1. Au5AgMg2 (I4/mmm): r²SCAN E_hull 21 meV atom⁻¹, cohesive energy 3.29 eV/atom, DOS at the Fermi level 0.28 per eV per atom, unrenormalised electronic heat capacity coefficient 5.36 mJ/(mol K²), mass per unit volume 13.71 g/cc, ΔHf (incl. SOC) -0.370 eV/atom
2. SrInP (P4/nmm): r2SCAN+rVV10 E_hull 54 meV atom⁻¹, cohesive energy 3.59 eV/atom, DOS at the Fermi level 0.21 per eV per atom, unrenormalised electronic heat capacity coefficient 1.47 mJ/(mol K²), mass per unit volume 4.52 g/cc
3. LaCaNS (R3m): r²SCAN phonon entropy at 50 K 8.4 J/(mol K), phonon entropy at 100 K 32.4 J/(mol K), phonon entropy at 200 K 79.2 J/(mol K), phonon entropy at 298 K 113.2 J/(mol K), phonon entropy at 600 K 179.2 J/(mol K), phonon entropy at 1000 K 229.2 J/(mol K)
4. NaAg2Cl4 (Imma): r2SCAN+rVV10 E_hull 25 meV atom⁻¹, cohesive energy 2.86 eV/atom, DOS at the Fermi level 0.50 per eV per atom, unrenormalised electronic heat capacity coefficient 8.19 mJ/(mol K²), mass per unit volume 4.16 g/cc
5. SnPd2SrP (I4mm): PBEsol+DMFT γ 4.005 mJ/(mol K²)
6. Ni2Co4Fe (R3m): PBEsol+DMFT γ 95.97 mJ/(mol K²)
7. Rh9YCa2 (R-3m): r²SCAN E_hull 36 meV atom⁻¹, cohesive energy 5.16 eV/atom, DOS at the Fermi level 0.89 per eV per atom, unrenormalised electronic heat capacity coefficient 25.2 mJ/(mol K²), mass per unit volume 8.84 g/cc
8. Nb2P3 (Cmcm): PBEsol+DMFT γ 6.805 mJ/(mol K²)
9. Al5IrFe4 (P4/mmm): PBEsol+DMFT γ 45.72 mJ/(mol K²)
10. KCaF3 (Pnma): r²SCAN constant-volume heat capacity at 50 K 31.5 J/(mol K), constant-volume heat capacity at 100 K 68.0 J/(mol K), constant-volume heat capacity at 200 K 101.0 J/(mol K), constant-volume heat capacity at 298 K 112.5 J/(mol K), constant-volume heat capacity at 600 K 121.5 J/(mol K), constant-volume heat capacity at 1000 K 123.5 J/(mol K)
11. SrLaB2O6 (C2/c): r²SCAN E_hull 122 meV atom⁻¹, cohesive energy 6.43 eV/atom, DOS at the Fermi level 0.22 per eV per atom, unrenormalised electronic heat capacity coefficient 5.1 mJ/(mol K²), mass per unit volume 4.14 g/cc
12. Ca2UPuN4 (P2/m): r²SCAN cohesive energy 5.55 eV/atom, DOS at the Fermi level 0.19 per eV per atom, unrenormalised electronic heat capacity coefficient 3.60 mJ/(mol K²), mass per unit volume 8.43 g/cc, ΔHf (incl. SOC) -1.568 eV/atom
13. Ca3Pd4Ge2 (C2/m): r²SCAN E_hull 70 meV atom⁻¹, cohesive energy 4.13 eV/atom, DOS at the Fermi level 0.37 per eV per atom, unrenormalised electronic heat capacity coefficient 7.83 mJ/(mol K²), mass per unit volume 6.13 g/cc
14. glassy Al2O3-HfO2-SiO2-Sc2O3 (molar ratio 20.4:39.5:33.1:7): r2SCAN+rVV10 (remark: a learned potential made the glass) vibrational contribution to the entropy at room temperature 1.95 k_B per atom, zero-point vibrational energy 84.9 meV atom⁻¹
15. amorphous Ti88Ta12 oxide: r2SCAN+rVV10 (remark: a learned potential made the glass) vibrational contribution to the entropy at room temperature 2.09 k_B per atom, zero-point vibrational energy 74.5 meV atom⁻¹
16. Rh2NbTi (P4/mmm): r²SCAN E_hull 0.0 meV atom⁻¹, cohesive energy 6.16 eV/atom, DOS at the Fermi level 0.40 per eV per atom, unrenormalised electronic heat capacity coefficient 3.80 mJ/(mol K²), mass per unit volume 9.47 g/cc
17. La5P4Se (Immm): r2SCAN+rVV10 E_hull 3 meV atom⁻¹, cohesive energy 5.77 eV/atom, DOS at the Fermi level 0.22 per eV per atom, unrenormalised electronic heat capacity coefficient 5.2 mJ/(mol K²), mass per unit volume 5.38 g/cc
18. Ca3Zn2Ga (P4/mmm): r²SCAN E_hull 45 meV atom⁻¹, cohesive energy 2.32 eV/atom, DOS at the Fermi level 0.48 per eV per atom, unrenormalised electronic heat capacity coefficient 6.78 mJ/(mol K²), mass per unit volume 3.64 g/cc
19. V6GaP (Pm-3): r²SCAN E_hull 44 meV atom⁻¹, cohesive energy 4.74 eV/atom, DOS at the Fermi level 1.13 per eV per atom, unrenormalised electronic heat capacity coefficient 21.20 mJ/(mol K²), mass per unit volume 6.59 g/cc
20. K2CsTe6 (C2/m): r2SCAN+rVV10 E_hull 65 meV atom⁻¹, cohesive energy 2.64 eV/atom, DOS at the Fermi level 0.28 per eV per atom, unrenormalised electronic heat capacity coefficient 6.03 mJ/(mol K²), mass per unit volume 4.52 g/cc, ΔHf (incl. SOC) -0.679 eV/atom
21. Nd2Te5 (Cmcm): r2SCAN+rVV10 (remark: 4f levels left out) E_hull 1 meV atom⁻¹, DOS at the Fermi level 0.16 per eV per atom, unrenormalised electronic heat capacity coefficient 2.73 mJ/(mol K²), mass per unit volume 7.08 g/cc, ΔHf (incl. SOC) -1.300 eV/atom
22. PtMoHf2 (Fm-3m): PBEsol+DMFT γ 3.684 mJ/(mol K²)
23. MgFe2O5 (Cmcm): r2SCAN+U phonon entropy at 50 K 4.8 J/(mol K), phonon entropy at 100 K 24.8 J/(mol K), phonon entropy at 200 K 81.6 J/(mol K), phonon entropy at 298 K 135.2 J/(mol K), phonon entropy at 600 K 254.4 J/(mol K), phonon entropy at 1000 K 351.2 J/(mol K)
24. ZrHf3Si4 (Pm): r²SCAN E_hull 1 meV atom⁻¹, cohesive energy 6.32 eV/atom, DOS at the Fermi level 0.20 per eV per atom, unrenormalised electronic heat capacity coefficient 3.76 mJ/(mol K²), mass per unit volume 8.97 g/cc, ΔHf (incl. SOC) -0.889 eV/atom
25. VMnAs (P4/nmm): r²SCAN constant-volume heat capacity at 50 K 15.0 J/(mol K), constant-volume heat capacity at 100 K 41.1 J/(mol K), constant-volume heat capacity at 200 K 62.7 J/(mol K), constant-volume heat capacity at 298 K 68.7 J/(mol K), constant-volume heat capacity at 600 K 73.2 J/(mol K), constant-volume heat capacity at 1000 K 74.4 J/(mol K)
26. Al5PdCo2Hf2 (P4/mbm): r²SCAN E_hull 82 meV atom⁻¹, cohesive energy 4.97 eV/atom, DOS at the Fermi level 0.34 per eV per atom, unrenormalised electronic heat capacity coefficient 8.0 mJ/(mol K²), mass per unit volume 7.87 g/cc, ΔHf (incl. SOC) -0.546 eV/atom
27. Ca5N2Se2 (C2/m): r²SCAN phonon entropy at 50 K 22.5 J/(mol K), phonon entropy at 100 K 79.2 J/(mol K), phonon entropy at 200 K 184.5 J/(mol K), phonon entropy at 298 K 261.9 J/(mol K), phonon entropy at 600 K 410.4 J/(mol K), phonon entropy at 1000 K 522.9 J/(mol K)
28. MoSb (P4/nmm): r2SCAN+rVV10 E_hull 115 meV atom⁻¹, cohesive energy 4.30 eV/atom, DOS at the Fermi level 0.49 per eV per atom, unrenormalised electronic heat capacity coefficient 2.30 mJ/(mol K²), mass per unit volume 8.62 g/cc, ΔHf (incl. SOC) 0.104 eV/atom
29. Ga2Ni5Mg (I4/mmm): r²SCAN E_hull 92 meV atom⁻¹, cohesive energy 4.06 eV/atom, DOS at the Fermi level 0.53 per eV per atom, unrenormalised electronic heat capacity coefficient 10.00 mJ/(mol K²), mass per unit volume 8.04 g/cc
30. chalcopyrite AlCuS2: r2SCAN, quasi-harmonic to first order, at constant pressure, with the electrons' part, if any heat capacity at constant pressure at room temperature (r2SCAN) 87.2 J/(mol K)
31. SnGa2Y (P4/mmm): r²SCAN E_hull 97 meV atom⁻¹, cohesive energy 3.75 eV/atom, DOS at the Fermi level 0.47 per eV per atom, unrenormalised electronic heat capacity coefficient 4.44 mJ/(mol K²), mass per unit volume 6.73 g/cc, ΔHf (incl. SOC) -0.483 eV/atom
32. In4MgLaO8 (R3m): r²SCAN E_hull 108 meV atom⁻¹, cohesive energy 4.91 eV/atom, DOS at the Fermi level 0.11 per eV per atom, unrenormalised electronic heat capacity coefficient 3.6 mJ/(mol K²), mass per unit volume 6.27 g/cc